formula, space group, system, observed, functional, remark, result
rhombohedral Zr4InGaC2, R-3m, -, -, vdW-DF3-opt2, -, calculated band gap Eg 0.00 eV
orthorhombic Sr2Ga2O5, Pbca, -, -, r²SCAN, -, energy separation ΔE to the next valence band 0.00 eV
orthorhombic KInP2S6, Imm2, -, -, LDA, -, E_f -0.55 eV/atom
NaLaSe2, R-3m, -, -, r2SCAN+rVV10, -, elastic stiffness C11 84.1 GPa; elastic stiffness C12 25.3 GPa; elastic stiffness C13 22.5 GPa; elastic stiffness C33 48.5 GPa; elastic stiffness C44 21.6 GPa; elastic stiffness C14 3.7 GPa
BaAg4Te3, Cmcm, -, -, mBJ, -, calculated TB-mBJ bandgap 1.00 eV
monoclinic CaMg(AsO4)F, C2/c, Mn_Mg center, -, DD-RSH-CAM, -, charge-state transition level (2+/+) referenced to the VBM 1.40 eV; charge-state transition level (2+/+) under the CBM 7.43 eV; charge-state transition level (+/0) referenced to the VBM 3.62 eV; charge-state transition level (+/0) under the CBM 5.22 eV
monoclinic ZrMo2O8, C2/m, -, "ZrMo2O8 (monoclinic, C2/c): density 4.771 g/cm³ (powder, X-ray density, X-ray diffraction)", r2SCAN+rVV10, -, mass density 4.35 g/cc; energy relative to competing phases 27 meV atom⁻¹; cohesive energy (E_coh) 6.22 eV/atom
monoclinic FeWCl5, C2/c, -, -, r2SCAN+U+rVV10, -, energy above the convex hull 13 meV atom⁻¹; mass density 4.25 g/cc
orthorhombic BaLuCuSe2S, Cmcm, -, -, r²SCAN, -, centroid of the occupied Cu 3d PDOS (E_VBM = 0) -1.87 eV; Se 4p orbital occupancy per atom 5.0; centroid of the occupied Se 4p PDOS (E_VBM = 0) -2.63 eV; S 3p orbital occupancy per atom 5.0; centroid of the occupied S 3p PDOS (E_VBM = 0) -3.53 eV
trigonal Gd2AlSiI2, P3m1, -, -, r2SCAN+rVV10, -, E_f -1.13 eV/atom
Y5SbSe4, Immm, -, -, r2SCAN+rVV10, -, DOS at the Fermi level 0.47 per eV per atom
Y2CSe, R-3m, -, -, HSE, -, magnetic moment 0.00 μB/atom
tin selenide monolayer/Ti3C2Cl2, -, -, -, r2SCAN+rVV10, -, work per unit area to rigidly separate the interface 0.275 J m-2; equilibrium interlayer distance deq 3.37 Å; contact work function 4.52 eV; sheet-induced vacuum level shift 0.00438 eV
tetragonal LaRuPF, P4/nmm, -, -, r²SCAN, -, R(450 nm) 36 %; R(550 nm) 46 %; R(633 nm) 44 %; R(650 nm) 43 %
orthorhombic Ti2Pd6Cu, Fmmm, -, -, r²SCAN, -, Ti 3d orbital occupancy per atom 2.7; centre of gravity of the occupied Ti 3d states with respect to the Fermi energy -3.08 eV; Pd 4d orbital occupancy per atom 9.3; centre of gravity of the occupied Pd 4d states with respect to the Fermi energy -3.50 eV; Cu 3d orbital occupancy per atom 9.7; centre of gravity of the occupied Cu 3d states with respect to the Fermi energy -3.22 eV
half-Heusler TiRhSb, F-43m, -, -, r²SCAN, -, shear elastic modulus 62 GPa; modulus of elasticity in tension 164 GPa
tetragonal Mn3Pd12Ge, P4/mmm, -, -, r2SCAN with spin–orbit coupling, -, magnetic anisotropy constant K -0.25 MJ/m³; magnetocrystalline anisotropy energy -0.12 meV per magnetic atom; spin magnetisation 0.73 T
Ba2Hf7O16, R-3, "neutral Hf vacancy, site 18f at 0.0 0.37 0.88, Hf-rich", -, r²SCAN, -, net moment change 0.0 Bohr magnetons
tetragonal PdNiCu, I4mm, "neutral V_Cu center, 27-atom cell", -, PBEsol+DMFT, -, largest lasting magnetic moment of any d shell in the paramagnetic regime 0.722 Bohr magnetons; maximum short-time (τ = 0) d-shell moment 1.049 Bohr magnetons
cubic La3YO6, Ia-3, at 600 K, -, r²SCAN, -, phonon frequency below which 50% of the heat is carried 45 1/cm; phonon frequency below which 90% of the heat is carried 107 1/cm
orthorhombic Ta2Pt3S8, Pbam, -, -, r2SCAN+rVV10, -, shear elastic modulus 28 GPa; modulus of elasticity in tension 69 GPa
rhombohedral Ba2La2MgTi3O12, R-3m, -, -, r²SCAN, -, energy above the convex hull 23 meV atom⁻¹; cohesive energy (E_coh) 6.55 eV/atom; mass density 6.09 g/cc
benitoite-type KMgP3O9, -, -, -, r²SCAN, has imaginary modes, most negative vibrational frequency of the lattice -26 1/cm; highest phonon frequency ω_max 1355 1/cm
triclinic Nd2MoO4(SeO3)2, P-1, at 600 K, -, r²SCAN, -, "lattice thermal conductivity 1.5 W/m-K; κL (isotopically pure) 1.5 W/m-K; lattice thermal conductivity at a grain size of 100 nm 1.3 W/m-K; thermal diffusivity of the lattice 0.57 mm²/s; ρc_v 2.61 MJ/(m³ K); anharmonic linewidth/frequency (heat-capacity-weighted, %) 4.7"
rhombohedral Ni2AgSi4, R-3m, -, -, r²SCAN, -, Ni-site Vzz 2.04 ×10²¹ V/m²; EFG asymmetry parameter η at the Ni site 0.00; absolute value of the nuclear quadrupole coupling constant of nickel 7.99 MHz; maximum nickel nuclear quadrupole resonance (NQR) frequency 4.00 MHz; Ag-site Vzz -10.8 ×10²¹ V/m²; EFG asymmetry parameter η at the Ag site 0.00
Ba4Pd2Au, I-42d, -, -, r²SCAN, -, absolute value of the nuclear quadrupole coupling constant of palladium 86.9 MHz; maximum palladium nuclear quadrupole resonance (NQR) frequency 25.2 MHz
C12H11Cl2HgNOS, P-1, -, -, r2SCAN+rVV10, -, average net Bader charge per N atom -0.71 e; average net Bader charge per H atom 0.08 e; average net Bader charge per Hg atom 0.89 e; average net Bader charge per C atom 0.03 e; average net Bader charge per O atom -0.64 e; average net Bader charge per S atom 0.20 e
monoclinic Ba3Si2As4, C2/c, "S_As center, site 8f at 0.24 0.43 0.25, in the growth that favours it most", -, r2SCAN+rVV10 with HSE06 band edges, -, formation energy ΔEf with the Fermi level at the center of the bandgap 0.55 eV
monoclinic SrSnO3, P21/m, -, -, r²SCAN, -, Sn 5s orbital occupancy per atom 0.8; centroid of the occupied Sn 5s PDOS (E_VBM = 0) -6.10 eV; Sn 5p orbital occupancy per atom 0.9; centroid of the occupied Sn 5p PDOS (E_VBM = 0) -2.84 eV; O 2p orbital occupancy per atom 5.1; centroid of the occupied O 2p PDOS (E_VBM = 0) -1.39 eV
monoclinic NaCr2Cl6, C2/m, -, -, r2SCAN+U, -, Bader volume averaged over Na sites 9.8 Å³; Bader volume averaged over Cr sites 10.1 Å³; Bader volume averaged over Cl sites 29.7 Å³
orthorhombic Sb2SiO5, Cmc21, -, -, r2SCANh, -, electronic part of the relative permittivity (εel) 4.04; wavenumber of the lowest optical phonon at the Γ point 49 1/cm; ω_max(Γ) with LO–TO splitting 1074 1/cm
monoclinic Na2Ru3O8, C2/m, -, -, r2SCAN shifted to the HSE06 gap, -, calculated absorption onset relative to the band gap 0.24 eV; photon energy at which the direct absorption coefficient reaches 10 μm⁻¹ 1.84 eV; optical absorption coefficient for vertical transitions at a wavelength of 589 nm 31 per μm; ideal solar cell efficiency for a 0.5 μm thick absorber with direct absorption only 23.3 %